According to r2SCAN+rVV10 shifted to the HSE06 gap, C26H22N2O10S2 [No. 2] has a RI at 589 nm (vibration direction 27° from a) of 1.56, an index of refraction at 589 nm along a principal axis tilted 34° from b of 1.95 and a n at 589 nm along the indicatrix axis 36° from the crystallographic c axis of 2.19.

At the r²SCAN level, Rb3VO(CO3)(O2)2 [No. 8] (remark: signs depend on the cell's orientation) shows a Pockels coefficient r23 of -1.47 pm/V, a Pockels coefficient r62 of 1.11 pm/V, a Pockels coefficient r53 of -1.03 pm/V and a Pockels coefficient r21 of 0.74 pm/V.

According to r²SCAN, Sc3Pd4Ge2Si2 [No. 71] has a main component Vzz of the EFG tensor at Pd of -3.98 ×10²¹ V/m², an EFG asymmetry (Pd) of 0.11, a modulus of the palladium nuclear quadrupole coupling e²Qq/h of 63.6 MHz, a highest-frequency Pd NQR line of 19.0 MHz, a main component Vzz of the EFG tensor at Ge of 10.1 ×10²¹ V/m² and an EFG asymmetry (Ge) of 0.11.

At the r2SCAN + SOC level, CuCd2GaS4 [No. 8] (remark: The undoped crystal's own electrons and holes change the coefficient by 10 μV/K or more up to 10¹⁸ per cm³ at 300 K, up to 10¹⁹ at 600 K and up to 10²⁰ at 900 K, and the second set's often at heavier doping and lower temperature too. Those values, of which some even have their sign reversed, hang on the gap, and on giving electrons and holes the same relaxation time. r2SCAN usually makes a gap too narrow. HSE06 gives these bands a gap of 1.13 eV) shows a ni at 300 K of 5.7e+16 cm^-3, a ni at 600 K of 2.4e+18 cm^-3 and a ni at 900 K of 1.1e+19 cm^-3.

According to r2SCAN+rVV10, ordered KNaTe0.5S0.5 [No. 99] has a mn* parallel to the (001) plane of 0.31 m0 and an electron effective mass along c of 0.26 m0.

According to r2SCAN + SOC, VPt2Zn [No. 139] has a magnetocrystalline anisotropy constant of 2.75 MJ/m³ and a magnetocrystalline anisotropy energy of 0.99 meV per magnetic atom.

At the LDA level, Sn3Si2Ge [No. 44] (remark: doubtful: the gap is so narrow that the bands may be crossed or inverted) shows a theoretical direct gap Eg,dir of 0.018 eV.

According to r2SCAN+rVV10, LaSb [P4/mmm] has a CIELAB lightness L* of 75, an a* of 4, a CIELAB b* of -1 and a CIELAB chroma C* of 4.

At the r²SCAN level, LaFe2Ga3 [No. 63] shows a La 5d partial density of states at the Fermi level per eV per La atom of 0.56, a La 4f partial density of states at the Fermi level per eV per La atom of 0.089, a Fe 3d partial density of states at the Fermi level per eV per Fe atom of 0.72, a Ga 4s partial density of states at the Fermi level per eV per Ga atom of 0.024 and a Ga 4p partial density of states at the Fermi level per eV per Ga atom of 0.19.

At the r2SCAN+rVV10 with HSE06 band edges level, the AgScO2(01-12)/BP(100) heterojunction shows a valence band discontinuity ΔEv (positive if higher in the film) of -2.33 eV and a conduction band discontinuity ΔEc (positive if higher in the film) of -0.755 eV.

At the r²SCAN level, SrTi2C2 [No. 139] (in the SrMn2C2 lattice) shows a mean NN distance of 2.249 Å and a mean bond length between the Ti site and its 4 nearest neighbours of 2.070 Å.

At the r²SCAN level, Pd5Al [No. 59] shows a D_calc of 10.58 g cm⁻³, a mean NN distance of 2.707 Å, a lattice constant a of 3.862 Å, a length of lattice vector b of 8.248 Å, a c-axis lattice parameter of 5.511 Å and a mean bond length between the Pd site and its 12 nearest neighbours of 2.748 Å.

At the r²SCAN level, La4Ga2Sn5 [No. 10] shows a spectral extent of optical hyperbolicity of 0.00 eV and a ⟨ε2^inter⟩ (800–2500 nm) of 33.

According to r2SCAN+rVV10 shifted to the HSE06 gap, KEuBr3 [No. 148] has a threshold energy for direct absorption of 1 per micrometer of 3.91 eV, a theoretical onset–gap separation (E_onset − E_gap) of 0.61 eV, a threshold energy for direct absorption of 10 per micrometer of 3.96 eV, an α at 589 nm (direct transitions only) of 0.00 per μm and a theoretical maximum power conversion efficiency of a 0.5 μm thick solar cell from direct absorption of 0.4 %.

At the a learned potential level, a-Si0.61Al0.29Sc0.1O1.22N0.39 shows a mass density ρm of 2.737 g cm⁻³, an atomic density (N) of 79.044 atoms/nm³ and a mean cationic coordination number of 4.227.

At the r²SCAN level, Fe4CoPt3 [No. 139] shows a main component Vzz of the EFG tensor at Fe of 0.73 ×10²¹ V/m², a main component Vzz of the EFG tensor at Co of 1.41 ×10²¹ V/m², an EFG asymmetry (Co) of 0.00, a modulus of the cobalt nuclear quadrupole coupling e²Qq/h of 14.3 MHz and a highest-frequency Co NQR line of 3.06 MHz.